Formula & Symmetry & Functional & Remark & Result \\
\hline
Sc4InGaO & Cmcm & r2SCAN & - & unit cell volume (Z = 4) 545.7 Å³ \\
HgHfSe$_2$ & R$\bar{3}$m & r2SCAN & - & unit cell volume (hexagonal axes) 340.0 Å³; number of formula units Z 3 \\
K$_4$Bi$_3$SbS$_4$Se$_4$ & Cm & PET-MAD-S 1.6 (machine-learned potential) & - & unit cell volume (Z = 2) 937.9 Å³ \\
In2NbVO8 & I-4 & BEEF-vdW & - & unit cell volume (Z = 2) 283.5 Å³ \\
C$_9$H$_{14}$N$_2$O$_2$ & P$\bar{1}$ & r²SCAN+rVV10 & - & unit cell volume (54 atoms) 430.9 Å³ \\
KBiO(SO4) & P-1 & r2SCAN & - & unit cell volume 257.3 Å³; number of formula units Z 2 \\
Sn$_3$Ge$_2$ & R$\bar{3}$m & r2SCAN & - & unit cell volume (hexagonal axes, 30 atoms) 903.6 Å³; volume per atom 30.12 Å³ \\
Al$_2$PSb & C2/m & r2SCAN & - & unit cell volume (8 atoms) 156.5 Å³ \\
LaPd$_2$ & Fd$\bar{3}$m & r2SCAN & doubtful: two programs disagree under PBEsol & unit cell volume (Z = 8) 480.7 Å³ \\
Pt$_2$Cu$_2$Al & R$\bar{3}$m & HSE06 & - & unit cell volume (hexagonal axes) 208.7 Å³; number of atoms in the cell 15; volume per atom 13.91 Å³ \\
Zr2NbN3 & P-6 & SevenNet-0 (machine-learned potential) & - & unit cell volume 77.01 Å³; number of formula units Z 1 \\
CaYCo2Ga & Imm2 & r2SCAN & - & unit cell volume (10 atoms) 183.0 Å³ \\